Task: estimate the r2SCAN result for BaGeWO₆ (space group P312, no. 149).
Answer: unit cell volume 131.0 Å³, number of formula units Z 1 and volume per atom 14.55 Å³

Q: What does HISS give for BiAg₃S₂Te₂ (space group C2, no. 5)?
A: The unit cell volume is 464.8 Å³ and the number of formula units Z is 2.

Task: estimate the CHGNet 0.3.0+D3(BJ) (machine-learned potential) result for ZrHfBr₄Cl₄ (space group P2, no. 3).
Answer: unit cell volume (10 atoms) 281.6 Å³

Q: What does r2SCAN give for LaZn2In (space group Cmcm)?
A: The unit cell volume (16 atoms) is 355.8 Å³.